[r2SCAN] CaInSn (space group P21/c): reflectance at 450 nm = 63 %, reflectance at 550 nm = 62 %, reflectance at 633 nm = 59 %, reflectance at 650 nm = 58 %